{"compound": "Nb", "system": "dilute limit of Sc doping", "method": "DFT (r2SCAN)", "remark": "it replaces Nb", "heat of solution ΔH_sol from the pure element [eV]": 0.66, "solution energy referenced to the solute chemical potential at saturation [eV]": 0.66, "ΔV [Å³ per solute atom]": 3.8, "vacancy–solute binding energy at the most strongly binding neighbor site [eV]": 0.56}
{"compound": "WC-type NbN", "system": "dilute limit of Si doping", "method": "DFT (r2SCAN)", "remark": "it replaces Nb; with a chemical potential of -1.63 eV for the replaced atom", "heat of solution ΔH_sol from the pure element [eV]": 2.89}
{"compound": "Mo", "system": "dilute limit of Nb doping", "method": "DFT (r2SCAN)", "remark": "it replaces Mo", "heat of solution ΔH_sol from the pure element [eV]": -0.44, "solution energy referenced to the solute chemical potential at saturation [eV]": -0.02, "ΔV [Å³ per solute atom]": 2.0, "vacancy–solute binding energy at the most strongly binding neighbor site [eV]": -0.03}
{"compound": "orthorhombic PdSe2", "space_group": "Pbca", "system": "dilute Rh solute", "method": "r2SCAN+rVV10", "remark": "it replaces Pd; with a chemical potential of -0.94 eV for the replaced atom", "heat of solution ΔH_sol from the pure element [eV]": -0.89}
{"compound": "L10 NiCu", "system": "dilute limit of Mg doping", "method": "DFT (r2SCAN)", "remark": "it replaces Ni; with a chemical potential of 0.0 eV for the replaced atom", "heat of solution ΔH_sol from the pure element [eV]": -0.36}